First-principles data

tau-Co21Al2B6 by r²SCAN+DMFT at 600 K with a fixed double counting -> resistivity's change with a tenth of the assumed scattering rate 45 %, paramagnet's electronic thermal conductivity at 600 K by DMFT 19.8 W/(m K)
pyrochlore yttrium ruthenate, double counting: following, bands: r2scan, kelvin: 600 by r²SCAN+DMFT at 600 K -> resistivity's change with a tenth of the assumed scattering rate 7 %, paramagnet's power factor at 600 K by DMFT 0.1 μW/(cm K²), paramagnet's electronic thermal conductivity at 600 K by DMFT 0.9 W/(m K)
inverse Heusler Fe2CoSi (space group F-43m), j: 0.5, double counting: fixed, bands: r2scan, kelvin: 600 by r²SCAN+DMFT at 600 K with J = 0.5 eV and a fixed double counting -> resistivity's change with a tenth of the assumed scattering rate 11 %, paramagnet's electronic thermal conductivity at 600 K by DMFT 10.3 W/(m K)